Ag on Zn's site next to a vacancy of Zn in zinc-blende ZnS [F-43m] was studied in DFT (r2SCAN) (remark: Ag_Zn–v_Zn(+1) can rearrange into a lower defect; the host may rearrange around Ag_Zn–v_Zn(+1); Ag_Zn–v_Zn can rearrange into a lower defect; the host may rearrange around v_Zn(+1)), where its pairing energy for Ag_Zn^{0} + V_Zn^{+1} ⇌ (Ag_Zn–V_Zn)^{+1} (positive if bound) equals 0.52 eV. Within r2SCAN+rVV10, intermetallic LaMgBi2 [P4/nmm] is found to have a main component V_zz of the EFG tensor at La of -1.60 ×10²¹ V/m², an EFG asymmetry parameter η at the La site of 0.00, an absolute value of the nuclear quadrupole coupling constant of lanthanum of 7.95 MHz, a highest nuclear quadrupole resonance frequency of lanthanum of 1.70 MHz, a main component V_zz of the EFG tensor at Mg of -0.13 ×10²¹ V/m² and an EFG asymmetry parameter η at the Mg site of 0.00. Within DFT (r2SCAN), Sn2GeSTe2 [P3m1] (at 4 GPa) is found to have a volume strain ε_V of -9.459 %. tetragonal Mn2B was studied in AM05, where its magnetization M equals 0.00 μ_B/atom.